DFT results

- BaGe3Te4 in #6: PET-OMat-S (machine-learned potential) volume of the unit cell (8 atoms) 261.0 Å³
- TiO2 (titanium dioxide) in #227: GGA-PBE unit cell volume 591.3 Å³, number of atoms in the cell 24, volume per atom 24.64 Å³
- Sc6Sn2C in P-3m1: SevenNet-0 (machine-learned potential) unit cell volume 184.3 Å³, number of atoms in the cell 9, volume per atom 20.48 Å³
- V3Ga in P4/mmm: r²SCAN volume of the conventional unit cell (Z = 1) 55.28 Å³